Computed values

When O$_{6}$Pd$_{2}$Sr$_{3}$ (space group #15) (600 K) is calculated with DFT-r2SCAN, the median free path of the heat carriers is 13 nm, the thermal-conductivity-weighted median phonon group velocity is 2.8 km/s and the median lifetime of heat-carrying phonons is 4.5 ps.

When AlC$_{2}$Ta$_{2}$Ti(0001) (space group #194) (Al termination above Ta and, on the other side, Ta termination above C) is calculated with DFT-r2SCAN, the average surface formation energy is 2.62 J/m^2 and the azimuthally averaged mean surface stress (tensile > 0) is 1.2 N/m.

When TiW$_{4}$ (space group #166) (fixed TiTa$_{4}$ cell) is calculated with WC, the DOS near E$_{F}$ (about ±0.2 eV) is 0.591 states/eV per atom.

When B$_{2}$NbW (space group #38) is calculated with DFT-r2SCAN, the imaginary part of the interband dielectric function averaged over 800–2500 nm is 33.8, the ⟨σ$_{abs}$⟩/V over the 700–1350 nm band for a small sphere in H₂O is 4.8 μm² per μm³ and the ⟨σ$_{abs}$⟩/V over the 400–700 nm band for a small sphere in H₂O is 14.8 μm² per μm³.

When AuCa$_{2}$Sn$_{3}$ (space group #69) is calculated with DFT-r2SCAN, the density of electronic states at ε$_{F}$ is 0.31 per eV per atom.

When dibismuth trimolybdenum dodecaoxide (space group #14) is calculated with DFT-r2SCAN, the bulk modulus B$_{0}$ is 53 GPa.

We ran DFT-r2SCAN on Al$_{2}$Ga$_{2}$Nd (space group #139) and found that its bulk modulus B$_{0}$ is 82 GPa.

When C$_{18}$H$_{16}$B$_{2}$F$_{8}$N$_{4}$ (space group #2) is calculated with DFT-HSE06, the computed band gap is 2.8 eV.

In the lab, unstrained SrMoO4 (I41/a) shows a refractive index of 1.91 (at 589 nm). We ran HSE06+BSE on strontium molybdate (space group #141) (fixed BaMoO$_{4}$ cell) and found that its binding energy of the lowest Q = 0 exciton is 2.438 eV, its lowest bright exciton energy is 3.338 eV and its refractive index n at 589 nm with electron-hole interaction is 1.816.

We ran r²SCAN+rVV10 on Sc$_{2}$SnTe$_{5}$ (space group #12) (remark: the magnetic order is undecided) and found that its maximum local magnetic moment is 0.11 μ_B, its magnetization is 0.00 T and its absolute spin polarisation at the Fermi level is 18 %.

When AgO$_{2}$Rh (space group #194) is calculated with DFT-r2SCAN, the mean Bader charge on silver atoms is 0.51 e, the mean Bader charge on rhodium atoms is 1.38 e and the mean Bader charge on oxygen atoms is -0.94 e.

When a Cr contact to Ga$_{2}$AsP (001) is calculated with DFT-r2SCAN, the specific interface energy γ$_{i}$ is 1.45 J/m^2.

We ran r²SCAN+DMFT at 600 K with a fixed double counting, paramagnetic on CoFePd$_{6}$ (space group #123) (double counting: fixed, bands: r2scan, kelvin: 600) and found that its charge gap of the paramagnetic DMFT solution is 0.0 eV, its long-lived local magnetic moment (DMFT) is 3.06 μ_B and its largest unscreened (instantaneous) local moment along one axis within DMFT is 3.17 μ_B.

We ran HSE06+SOC on holes in the valence band of BaBi$_{2}$Mg$_{2}$ (space group #164) and found that its thermopower at 600 K for a doping level of 1e+18 cm⁻³ is 435 μV K⁻¹, its thermopower at 600 K for a doping level of 1e+19 cm⁻³ is 274 μV K⁻¹ and its thermopower at 600 K for a doping level of 1e+20 cm⁻³ is 116 μV K⁻¹.

When BCoFe(112) (space group #127) (slab: large) is calculated with RPBE, the energy of carbon adsorption with the revised Perdew–Burke–Ernzerhof (RPBE) functional is 1.92 eV.

When Cu$_{2}$GeNiSe$_{4}$ (space group #5) is calculated with DFT-HSE06, the computed minimum direct energy gap is 1.08 eV.